half-Heusler LiCdSb by DFT (r2SCAN) -> formation energy per atom -0.48 eV atom⁻¹
RbNpI2Br6 in P-1 by r2SCAN+rVV10 -> magnitude of m_s(Np) with SOC 2.22 μB
o-HfO2 in Pca21, No. 29, O 1s core level by hybrid DFT (HSE06) -> binding energy E_B (E_VBM = 0) 526.60 eV
Br5 La1 Ra1 in C2/c, No. 15 by r2SCAN+rVV10 -> formation energy relative to the convex hull 1 meV per atom, crystal binding energy relative to isolated atoms 4.29 eV atom⁻¹, density 5.56 g/cc, ΔE_f with SOC -2.386 eV atom⁻¹
Ir2 Pt1 Zn3 Zr3 in P-62m, No. 189 by DFT (r2SCAN) -> DOS at E_F with SOC 0.64 per eV per atom, atomisation energy per atom including spin-orbit effects 5.14 eV atom⁻¹
Cs6OTe2 in Fm-3m by hybrid DFT (HSE06) -> unit-cell parameter a 11.64 angstrom, density 4.497 g/cc, mean nearest-neighbour distance 3.084 angstrom
Ba3 Bi3 Sc1 in P21/c, No. 14 by DFT (r2SCAN) -> r2SCAN gap without SOC 1.22 eV
Co1 Ga1 Sn1 in F-43m, No. 216 by PET-OMAD-S (machine-learned potential) -> isotropic shear modulus μ (Hill approximation) 45.08 GPa, Young's modulus (Voigt–Reuss–Hill average) 119.0 GPa, C11 172.7 GPa, C12 79.24 GPa, C44 44.02 GPa, Poisson's ratio ν_H in the Hill approximation 0.320
Al1 B4 Sb5 in R3m, No. 160 by TM -> computed band gap 0.00 eV
Dy3CuSnSe7 in P63 by hybrid DFT (HSE06) (remark: 4f levels left out) -> computed band gap 1.91 eV
Cu2In in C2/c, +2.4% biaxial strain in the (010) plane, other dimensions held by hybrid DFT (HSE06) -> DOS near E_F (about ±0.2 eV) 0.256 states/eV per atom, E_strain 10.46 meV per atom, half-trace of the in-plane stress tensor (compression negative) 4.300 GPa
La1 S3 Sc1 in Pnma, No. 62, temp. 300 K by DFT (r2SCAN) -> phonon frequency below which 50% of the heat is carried for a grain size of 100 nm 59 1/cm, phonon frequency below which 90% of the heat is carried for a grain size of 100 nm 240 1/cm
Ba3 Ca4 Mg3 O24 Si6 Sr2 in P3, No. 143 by DFT (r2SCAN) -> single-crystal elastic constant C11 196 GPa, single-crystal elastic constant C12 82.0 GPa, single-crystal elastic constant C13 49.8 GPa, single-crystal elastic constant C33 256 GPa, single-crystal elastic constant C44 63.4 GPa, single-crystal elastic constant C14 -1.1 GPa
C12H12CoN4O4 in C2/c, No. 15 by r2SCAN+rVV10 -> single-crystal elastic constant C11 22.7 GPa, single-crystal elastic constant C12 8.5 GPa, single-crystal elastic constant C13 13.0 GPa, single-crystal elastic constant C22 63.3 GPa, single-crystal elastic constant C23 9.3 GPa, single-crystal elastic constant C33 18.9 GPa
BaSr3Np2N6 in C2/m by DFT (r2SCAN) -> formation energy relative to the convex hull 47 meV per atom, crystal binding energy relative to isolated atoms 4.93 eV atom⁻¹, density 7.44 g/cc, ΔE_f with SOC -1.196 eV atom⁻¹
I4/m CsAgO(110) on P21/m V2O5(001) by r2SCAN+rVV10 -> work per unit area to separate the interface into two free surfaces 0.654 J/m², shortest distance across the interface 2.71 angstrom, interface dipole potential -4.19 eV